Calculated properties

With MACE-MPA-0 (machine-learned potential), we obtain for NaAg4Br5 [I4/mmm] a volume of 25.5 A^3/atom.

Calculations on a cubic SrTiO3 (100)/orthorhombic PtGeSe (100) junction, lattice match 2 with r2SCAN+rVV10 with HSE06 band edges yield a ΔEv (film relative to the substrate) of -2.41 eV and a ΔEc (film relative to the substrate) of 0.0241 eV.

With r2SCAN, we obtain for Y6CO2N2 [C2/m] a reflectivity at 450 nm of 22 %, a reflectivity at 550 nm of 27 %, a reflectivity at 633 nm of 32 % and a reflectivity at 650 nm of 33 %.

With r2SCAN, we obtain for Sc2Pd2Bi [P4/mbm] a DOS at EF with SOC of 0.58 per eV per atom.

With r2SCAN, we obtain for Li6PO5I [F-43m] a total (electronic + ionic) dielectric constant of 7.6.

With r2SCAN, we obtain for Pd2AuAgSn4 [P-3m1] (+1% uniaxial strain along [0001]) an average transverse strain of -0.338 %.

Calculations on the point defect F_O in Sn(IO3)4 (tin(IV) iodate) [P-1] (site 2i at 0.27 0.14 0.55) with r2SCAN+rVV10 with HSE06 band edges yield a ZPL for capture of a valence-band hole (initial charge state -1) of 2.22 eV, a Franck–Condon shift for hole capture at charge -1 of 0.77 eV, a mean phonon energy ħω for hole capture at q = -1 of 51 meV, a classical hole capture barrier (q = -1) of 0.67 eV, a peak photon energy emitted if hole capture by the -1 charge state is radiative of 1.44 eV and an emission bandwidth at 300 K for hole capture by a center of charge -1 of 0.54 eV.

With r2SCAN+SOC, we obtain for p-type carriers in LaTe2 (lanthanum ditelluride) [P4/nmm] (remark: The undoped crystal's own electrons and holes change the coefficient by 10 μV/K or more up to 10²⁰ per cm³ at 300 K, up to 10²¹ at 600 K and up to 10²¹ at 900 K, and the second set's often at heavier doping and lower temperature too. Those values hang on the overlap, and on giving electrons and holes the same relaxation time. r2SCAN can close a real gap) a thermoelectric power (TEP) at 900 K with doping of 1e+18 per cubic centimetre of 3 uV/K, a thermoelectric power (TEP) at 900 K with doping of 1e+19 per cubic centimetre of 3 uV/K, a thermoelectric power (TEP) at 900 K with doping of 1e+20 per cubic centimetre of 3 uV/K and a thermoelectric power (TEP) at 900 K with doping of 1e+21 per cubic centimetre of 0 uV/K.

Calculations on BaSrSiO4 [P212121] (at 300 K) with r2SCAN yield a wavenumber below which vibrational modes carry 50% of the heat current of 54 1/cm and a wavenumber below which vibrational modes carry 90% of the heat current of 192 1/cm.

Calculations on Ag2HgSnS3Se [Cm] with PET-MAD-S 1.6 (machine-learned potential) (remark: without LO-TO splitting) yield a maximum zone-center phonon frequency (no LO-TO splitting) of 321 1/cm.

Calculations on ZnInGaO4 (indium gallium zinc oxide) [R3m] with r2SCAN yield a crystal density of 6.37 g/cm^3, an energy relative to competing phases of 23 meV atom⁻¹ and a cohesive energy of 4.43 eV/atom. Experimentally, ZnInGaO4 (amorphous) has a density of 5.9 g/cm³ (film, X-ray reflectivity).

With r2SCAN, we obtain for FeAlO3 [R-3] a highest magnetic moment on any atom of 3.86 μB, a magnetization of 0.00 T and an energy of the lowest non-ferromagnetic order relative to the ferromagnetic state of -21 meV per magnetic atom. In experiments on FeAlO3 (orthorhombic, Pna21), the saturation moment per atom is 0.08 μB (powder, approximate, spontaneous magnetization per Fe).